Computed values

Task: estimate the HSE06 + spin-orbit coupling result for electron transport in cubic zinc telluride.
Answer: S (900 K, doping 1e+18 cm⁻³) -419 μV/K, S (900 K, doping 1e+19 cm⁻³) -246 μV/K and S (900 K, doping 1e+20 cm⁻³) -179 μV/K

Task: estimate the HSE06 + spin-orbit coupling result for mobile holes (h⁺) in cubic magnesium stannide.
Answer: S (900 K, doping 1e+18 cm⁻³) -48 μV/K, S (900 K, doping 1e+19 cm⁻³) -29 μV/K, S (900 K, doping 1e+20 cm⁻³) 111 μV/K and S (900 K, doping 1e+21 cm⁻³) 86 μV/K

Q: What does r2SCAN + spin-orbit coupling give for mobile holes (h⁺) in alpha-calcium borohydride in Fddd, No. 70?
A: The S (900 K, doping 1e+18 cm⁻³) is 787 μV/K, the S (900 K, doping 1e+19 cm⁻³) is 589 μV/K, the S (900 K, doping 1e+20 cm⁻³) is 391 μV/K and the S (900 K, doping 1e+21 cm⁻³) is 202 μV/K.

Q: What does HSE06 + spin-orbit coupling give for electron transport in cubic IrPTe in P213, No. 198?
A: The S (900 K, doping 1e+18 cm⁻³) is -592 μV/K, the S (900 K, doping 1e+19 cm⁻³) is -396 μV/K, the S (900 K, doping 1e+20 cm⁻³) is -210 μV/K and the S (900 K, doping 1e+21 cm⁻³) is -92 μV/K.

Q: What does r2SCAN + spin-orbit coupling give for electron transport in YAG (yttrium aluminum garnet) in Ia-3d, No. 230?
A: The S (900 K, doping 1e+18 cm⁻³) is -646 μV/K, the S (900 K, doping 1e+19 cm⁻³) is -448 μV/K, the S (900 K, doping 1e+20 cm⁻³) is -253 μV/K and the S (900 K, doping 1e+21 cm⁻³) is -73 μV/K.

Q: What does DFT-HSE06 give for electron transport in hexagonal PbCuSm in P63mc, No. 186?
A: The S (900 K, doping 1e+18 cm⁻³) is -27 μV/K, the S (900 K, doping 1e+19 cm⁻³) is -27 μV/K, the S (900 K, doping 1e+20 cm⁻³) is -29 μV/K and the S (900 K, doping 1e+21 cm⁻³) is -37 μV/K.

Q: What does HSE06 + spin-orbit coupling give for mobile holes (h⁺) in CaCl2-type calcium bromide in Pnnm, No. 58?
A: The S (900 K, doping 1e+18 cm⁻³) is 749 μV/K, the S (900 K, doping 1e+19 cm⁻³) is 551 μV/K, the S (900 K, doping 1e+20 cm⁻³) is 359 μV/K and the S (900 K, doping 1e+21 cm⁻³) is 196 μV/K.

Task: estimate the HSE06 + spin-orbit coupling result for holes in AgCuGa2O4 in P-6m2.
Answer: S (900 K, doping 1e+18 cm⁻³) 828 μV/K, S (900 K, doping 1e+19 cm⁻³) 630 μV/K, S (900 K, doping 1e+20 cm⁻³) 431 μV/K and S (900 K, doping 1e+21 cm⁻³) 230 μV/K

Q: What does HSE06 + spin-orbit coupling give for mobile holes (h⁺) in monoclinic ZnBa2Si2O7 in C2/c, No. 15?
A: The S (900 K, doping 1e+18 cm⁻³) is 794 μV/K, the S (900 K, doping 1e+19 cm⁻³) is 596 μV/K, the S (900 K, doping 1e+20 cm⁻³) is 398 μV/K and the S (900 K, doping 1e+21 cm⁻³) is 201 μV/K.

Q: What does HSE06 + spin-orbit coupling give for electron transport in monoclinic Sr3B2S6 in C2/c, No. 15?
A: The S (900 K, doping 1e+18 cm⁻³) is -744 μV/K, the S (900 K, doping 1e+19 cm⁻³) is -546 μV/K, the S (900 K, doping 1e+20 cm⁻³) is -348 μV/K and the S (900 K, doping 1e+21 cm⁻³) is -152 μV/K.

Task: estimate the HSE06 + spin-orbit coupling result for mobile holes (h⁺) in tetragonal HfLa2N2Se2 in I4/mmm, No. 139.
Answer: S (900 K, doping 1e+18 cm⁻³) 581 μV/K, S (900 K, doping 1e+19 cm⁻³) 385 μV/K, S (900 K, doping 1e+20 cm⁻³) 206 μV/K and S (900 K, doping 1e+21 cm⁻³) 77 μV/K

Q: What does r2SCAN + spin-orbit coupling give for mobile holes (h⁺) in rhombohedral Ge3As2Se6 in R-3m, No. 166 (remark: The undoped crystal's own electrons and holes change the coefficient by 10 μV/K or more up to 10¹⁹ per cm³ at 600 K and up to 10²⁰ at 900 K, and the second set's often at heavier doping and lower temperature too. Those values hang on the gap, and on giving electrons and holes the same relaxation time. r2SCAN usually makes a gap too narrow. HSE06 gives these bands a gap of 0.54 eV)?
A: The S (900 K, doping 1e+18 cm⁻³) is 31 μV/K, the S (900 K, doping 1e+19 cm⁻³) is 102 μV/K, the S (900 K, doping 1e+20 cm⁻³) is 243 μV/K and the S (900 K, doping 1e+21 cm⁻³) is 115 μV/K.

Task: estimate the r2SCAN + spin-orbit coupling result for mobile holes (h⁺) in orthorhombic BeSiAsP in I212121, No. 24.
Answer: S (900 K, doping 1e+18 cm⁻³) 661 μV/K, S (900 K, doping 1e+19 cm⁻³) 470 μV/K, S (900 K, doping 1e+20 cm⁻³) 279 μV/K and S (900 K, doping 1e+21 cm⁻³) 118 μV/K

Q: What does HSE06 + spin-orbit coupling give for electron transport in triclinic Ti3Sc4O12 in P1, No. 1?
A: The S (900 K, doping 1e+18 cm⁻³) is -802 μV/K, the S (900 K, doping 1e+19 cm⁻³) is -604 μV/K, the S (900 K, doping 1e+20 cm⁻³) is -406 μV/K and the S (900 K, doping 1e+21 cm⁻³) is -212 μV/K.

Task: estimate the HSE06 + spin-orbit coupling result for mobile holes (h⁺) in rhombohedral WTaAgO6 in R3, No. 146.
Answer: S (900 K, doping 1e+18 cm⁻³) 835 μV/K, S (900 K, doping 1e+19 cm⁻³) 637 μV/K, S (900 K, doping 1e+20 cm⁻³) 438 μV/K and S (900 K, doping 1e+21 cm⁻³) 239 μV/K

Task: estimate the r2SCAN + spin-orbit coupling result for electron transport in monoclinic CAS2 in P21, No. 4.
Answer: S (900 K, doping 1e+18 cm⁻³) -550 μV/K, S (900 K, doping 1e+19 cm⁻³) -353 μV/K and S (900 K, doping 1e+20 cm⁻³) -169 μV/K

Q: What does r2SCAN + spin-orbit coupling give for holes in SrGa2O(BO3)2 in R32 (remark: The holes are so heavy that they may hop rather than move in bands, which the calculation assumes)?
A: The S (900 K, doping 1e+18 cm⁻³) is 859 μV/K, the S (900 K, doping 1e+19 cm⁻³) is 661 μV/K, the S (900 K, doping 1e+20 cm⁻³) is 462 μV/K and the S (900 K, doping 1e+21 cm⁻³) is 262 μV/K.

Task: estimate the HSE06 + spin-orbit coupling result for mobile holes (h⁺) in rhombohedral AgLaO2 in R-3m, No. 166.
Answer: S (900 K, doping 1e+18 cm⁻³) 866 μV/K, S (900 K, doping 1e+19 cm⁻³) 668 μV/K, S (900 K, doping 1e+20 cm⁻³) 469 μV/K and S (900 K, doping 1e+21 cm⁻³) 271 μV/K

Q: What does HSE06 + spin-orbit coupling give for mobile holes (h⁺) in triclinic MoTe4Br in P-1, No. 2?
A: The S (900 K, doping 1e+18 cm⁻³) is 672 μV/K, the S (900 K, doping 1e+19 cm⁻³) is 509 μV/K, the S (900 K, doping 1e+20 cm⁻³) is 312 μV/K and the S (900 K, doping 1e+21 cm⁻³) is 122 μV/K.

Q: What does HSE06 + spin-orbit coupling give for holes in SnTaF7 in P21/m?
A: The S (900 K, doping 1e+18 cm⁻³) is 825 μV/K, the S (900 K, doping 1e+19 cm⁻³) is 626 μV/K, the S (900 K, doping 1e+20 cm⁻³) is 428 μV/K and the S (900 K, doping 1e+21 cm⁻³) is 226 μV/K.

Task: estimate the r2SCAN + spin-orbit coupling result for mobile holes (h⁺) in tetragonal ordered Cs0.5Li0.5Br in P4/nmm, No. 129.
Answer: S (900 K, doping 1e+18 cm⁻³) 752 μV/K, S (900 K, doping 1e+19 cm⁻³) 554 μV/K, S (900 K, doping 1e+20 cm⁻³) 356 μV/K and S (900 K, doping 1e+21 cm⁻³) 160 μV/K

Task: estimate the HSE06 + spin-orbit coupling result for mobile holes (h⁺) in tetragonal TiMgAg2Se4 in I-4, No. 82.
Answer: S (900 K, doping 1e+18 cm⁻³) 765 μV/K, S (900 K, doping 1e+19 cm⁻³) 567 μV/K, S (900 K, doping 1e+20 cm⁻³) 370 μV/K and S (900 K, doping 1e+21 cm⁻³) 180 μV/K

Q: What does HSE06 + spin-orbit coupling give for electron transport in rhombohedral Bi6TeO12 in R-3, No. 148?
A: The S (900 K, doping 1e+18 cm⁻³) is -717 μV/K, the S (900 K, doping 1e+19 cm⁻³) is -518 μV/K, the S (900 K, doping 1e+20 cm⁻³) is -320 μV/K and the S (900 K, doping 1e+21 cm⁻³) is -122 μV/K.

Task: estimate the HSE06 + spin-orbit coupling result for holes in Ba2GeO2S2 in P21/m.
Answer: S (900 K, doping 1e+18 cm⁻³) 714 μV/K, S (900 K, doping 1e+19 cm⁻³) 516 μV/K, S (900 K, doping 1e+20 cm⁻³) 317 μV/K and S (900 K, doping 1e+21 cm⁻³) 120 μV/K

Q: What does HSE06 + spin-orbit coupling give for electrons in BaCl2·2H2O in P21/c?
A: The S (900 K, doping 1e+18 cm⁻³) is -520 μV/K, the S (900 K, doping 1e+19 cm⁻³) is -324 μV/K and the S (900 K, doping 1e+20 cm⁻³) is -145 μV/K.

Task: estimate the HSE06 + spin-orbit coupling result for holes in CdAl4Sb4S in R3m.
Answer: S (900 K, doping 1e+18 cm⁻³) 516 μV/K, S (900 K, doping 1e+19 cm⁻³) 322 μV/K, S (900 K, doping 1e+20 cm⁻³) 161 μV/K and S (900 K, doping 1e+21 cm⁻³) 74 μV/K

Task: estimate the HSE06 + spin-orbit coupling result for mobile holes (h⁺) in rhombohedral strontium hexafluorogermanate in R-3, No. 148 (remark: The holes are so heavy that they may hop rather than move in bands, which the calculation assumes).
Answer: S (900 K, doping 1e+18 cm⁻³) 930 μV/K, S (900 K, doping 1e+19 cm⁻³) 732 μV/K, S (900 K, doping 1e+20 cm⁻³) 533 μV/K and S (900 K, doping 1e+21 cm⁻³) 335 μV/K

Q: What does HSE06 + spin-orbit coupling give for mobile holes (h⁺) in hexagonal WNa6P4 in P63mc, No. 186?
A: The S (900 K, doping 1e+18 cm⁻³) is 806 μV/K, the S (900 K, doping 1e+19 cm⁻³) is 608 μV/K, the S (900 K, doping 1e+20 cm⁻³) is 410 μV/K and the S (900 K, doping 1e+21 cm⁻³) is 215 μV/K.

Task: estimate the HSE06 + spin-orbit coupling result for electron transport in monoclinic HfGe2F8 in C2/m, No. 12.
Answer: S (900 K, doping 1e+18 cm⁻³) -745 μV/K, S (900 K, doping 1e+19 cm⁻³) -547 μV/K, S (900 K, doping 1e+20 cm⁻³) -349 μV/K and S (900 K, doping 1e+21 cm⁻³) -153 μV/K

Q: What does HSE06 + spin-orbit coupling give for electron transport in orthorhombic BaTeS3 in Pnma, No. 62?
A: The S (900 K, doping 1e+18 cm⁻³) is -712 μV/K, the S (900 K, doping 1e+19 cm⁻³) is -514 μV/K, the S (900 K, doping 1e+20 cm⁻³) is -316 μV/K and the S (900 K, doping 1e+21 cm⁻³) is -132 μV/K.

Q: What does HSE06 + spin-orbit coupling give for electron transport in tetragonal Al2Ru in I4/mmm, No. 139?
A: The S (900 K, doping 1e+18 cm⁻³) is 176 μV/K, the S (900 K, doping 1e+19 cm⁻³) is 47 μV/K, the S (900 K, doping 1e+20 cm⁻³) is -360 μV/K and the S (900 K, doping 1e+21 cm⁻³) is -214 μV/K.

Q: What does r2SCAN + spin-orbit coupling give for mobile holes (h⁺) in orthorhombic Y2SrS4 in Cmcm, No. 63?
A: The S (900 K, doping 1e+18 cm⁻³) is 720 μV/K, the S (900 K, doping 1e+19 cm⁻³) is 522 μV/K, the S (900 K, doping 1e+20 cm⁻³) is 328 μV/K and the S (900 K, doping 1e+21 cm⁻³) is 160 μV/K.